Computed values

Ca3OTe2 in No. 164
functional: PBEsol
lowest ω_opt(Γ) (< 0 if imaginary): -66.21 cm^-1

Sn5SSe3Te in No. 160, -1.5% strain applied along the [0001] axis
functional: SevenNet-l3i5 (machine-learned potential)
lowest ω_opt(Γ) (< 0 if imaginary): -58.82 cm^-1

Ag4SiGeTe6 in Cm
functional: PBEsol
lowest ω_opt(Γ) (< 0 if imaginary): 25.16 cm^-1

CrCo5 in P4/mmm
functional: MEAM (force field)
lowest ω_opt(Γ) (< 0 if imaginary): 79.81 cm^-1

ScRuNiSn in No. 216
functional: PBEsol
lowest ω_opt(Γ) (< 0 if imaginary): 151.6 cm^-1

MgGaP in No. 129
functional: HSE06
lowest ω_opt(Γ) (< 0 if imaginary): 66.48 cm^-1

MgZrPdHg in No. 216
functional: r²SCAN
lowest ω_opt(Γ) (< 0 if imaginary): 72.21 cm^-1

Ca6InGaO2 in No. 225, at a pressure of 4 GPa
functional: N12
lowest ω_opt(Γ) (< 0 if imaginary): 53.55 cm^-1

Os4Al3Si in No. 123, constrained to the Fe4Al3Si lattice
functional: PBEsol
lowest ω_opt(Γ) (< 0 if imaginary): 106.7 cm^-1

FeSi in No. 221, biaxial ε∥ = +1%, (111) plane
functional: HSE06
lowest ω_opt(Γ) (< 0 if imaginary): 300.4 cm^-1

Ag5Al in P4/mmm
functional: HSE06
lowest ω_opt(Γ) (< 0 if imaginary): 56.82 cm^-1

SrPtO3 in No. 74, biaxial ε∥ = +1%, (100) plane
functional: HSE06
lowest ω_opt(Γ) (< 0 if imaginary): 112.9 cm^-1